HSE06 with spin–orbit coupling run on barium ditelluride (BaTe₂) (I4/mcm) finished: ni at 600 K = 2.5e+15 cm^-3, ni at 900 K = 1.6e+17 cm^-3
r2SCAN run on aluminum tetraoxycarbide (Al₄CO₄) (Cmc2₁), neutral vacancy on the O sublattice (V_O), Wyckoff 4a, (x, y, z) = (0, 0.44, 0.7), O-rich chemical potentials finished: defect formation energy without geometry optimisation = 7.06 eV, Δμ_tot = 0.0 μB
r2SCAN+U run on V₂TaBaO₈ (P1) finished: energy above hull (E_hull) = 70 meV atom⁻¹, ρ = 4.65 g cm⁻³, ΔHf (incl. SOC) = -2.849 eV/atom
HSE06+D3 run on TiHf₂SSe₅ (P3m1), ε_biax = +1.5% in the (0001) plane finished: calculated direct band gap = 0.918 eV, energy relative to the unstrained structure = 5.200 meV atom⁻¹, mean biaxial stress (tension positive) = 2.208 GPa
r2SCAN run on Al₅Ni₄Ru (P4/mmm) finished: mean density of states in a window of roughly ±0.2 eV centred on EF = 0.459 states/eV per atom
PBEsol run on Cu₂RhMg₃ (P-3m1) finished: c-axis resistivity scaling figure of merit (ρ0λ) = 8.791 10⁻¹⁶ Ω m²
r2SCAN+rVV10 run on AgTe₂ (Pa-3) finished: net spin moment = 0.00 μB/atom
r2SCAN run on RuBa₂K₃O₆ (C2/m) finished: principal EFG component Vzz at the Ba site = 21.4 ×10²¹ V/m², EFG asymmetry parameter η at the Ba site = 0.15, unsigned quadrupole coupling constant (QCC) of Ba = 122 MHz, highest zero-field quadrupole resonance frequency of the Ba nuclei = 61.2 MHz, principal EFG component Vzz at the Ru site = 0.46 ×10²¹ V/m², EFG asymmetry parameter η at the Ru site = 0.96